[AFQMC on cohesion (against r2SCAN)] LiAs in P21/c: correction by AFQMC to the cohesive energy = 0.05 eV per atom
[AFQMC on cohesion (against r2SCAN+rVV10)] zinc-blende CuCl in F-43m: correction by AFQMC to the cohesive energy = -0.15 eV per atom
[AFQMC on cohesion (against r2SCAN+rVV10)] zinc-blende cadmium selenide: correction by AFQMC to the cohesive energy = -0.15 eV per atom